Computed values

Compound	Space group	Case	Functional	Result
YCo5	P6/mmm	-	PBEsol+DMFT at 600 K with a fixed double counting, paramagnetic	DMFT spectral gap in the paramagnetic state 0.0 eV; DMFT mass enhancement 1/Z 2.2; DMFT electronic specific heat coefficient per formula unit 88.5 mJ/(mol K²); largest single-axis instantaneous local moment from dynamical mean-field theory 1.58 μB; maximum single-axis long-lived local moment of the paramagnetic phase from DMFT 0.8 μB
LaNi3	R-3m	double counting: fixed, kelvin: 600	PBEsol+DMFT at 600 K with a fixed double counting, paramagnetic	DMFT spectral gap in the paramagnetic state 0.0 eV; DMFT mass enhancement 1/Z 1.6; DMFT electronic specific heat coefficient per formula unit 17.7 mJ/(mol K²); maximum single-axis long-lived local moment of the paramagnetic phase from DMFT 0.1 μB; largest single-axis instantaneous local moment from dynamical mean-field theory 1.02 μB
Co2TeSe	P-6m2	double counting: fixed, kelvin: 600	PBEsol+DMFT at 600 K with a fixed double counting, paramagnetic	DMFT spectral gap in the paramagnetic state 0.0 eV; DMFT mass enhancement 1/Z 2.5; DMFT electronic specific heat coefficient per formula unit 24.4 mJ/(mol K²); maximum single-axis long-lived local moment of the paramagnetic phase from DMFT 0.7 μB; largest single-axis instantaneous local moment from dynamical mean-field theory 1.54 μB
gamma2-Al₈Mn₅	-	double counting: fixed, kelvin: 600	PBEsol+DMFT at 600 K with a fixed double counting, paramagnetic	DMFT spectral gap in the paramagnetic state 0.0 eV; maximum single-axis long-lived local moment of the paramagnetic phase from DMFT 2.8 μB; largest single-axis instantaneous local moment from dynamical mean-field theory 3.11 μB